DFT results

With r2SCAN meta-GGA, we obtain for Er₅S₇ (space group C2/m, No. 12) an interband ε2 (3 eV) of 0.46 and an interband ε2 (5 eV) of 8.6. With r2SCAN+rVV10, we obtain for La₄SbTeSe₂ (space group Imma, No. 74) an interband ε2 (3 eV) of 5.7 and an interband ε2 (5 eV) of 8.3. Calculations on Y₃Al₃Si₂ (space group Cmcm, No. 63) with r2SCAN meta-GGA yield an interband ε2 (3 eV) of 14 and an interband ε2 (5 eV) of 8.6. Calculations on Ti₅Mn₄Ag (space group P4/mmm, No. 123) with r2SCAN meta-GGA yield an interband ε2 (3 eV) of 22 and an interband ε2 (5 eV) of 8.9. Calculations on Li2Mg2RuPdSn2 (space group P-4m2) with r2SCAN meta-GGA yield an interband ε2 (3 eV) of 9.0 and an interband ε2 (5 eV) of 7.8. With r2SCAN meta-GGA, we obtain for Sr₃Ga₂Ge₃ (space group Cmcm, No. 63) an interband ε2 (3 eV) of 20 and an interband ε2 (5 eV) of 6.2. With r2SCAN meta-GGA, we obtain for Hf₃Ni₇As₄ (space group C2/m, No. 12) an interband ε2 (3 eV) of 15 and an interband ε2 (5 eV) of 9.4. With r2SCAN meta-GGA, we obtain for Y₈Si₃SeS₄ (space group R3̄m, No. 166) an interband ε2 (0.5 eV) of 6.3, an interband ε2 (0.75 eV) of 3.9, an interband ε2 (1 eV) of 6.8, an interband ε2 (1.25 eV) of 6.9, an interband ε2 (1.5 eV) of 8.3 and an interband ε2 (2 eV) of 9.0.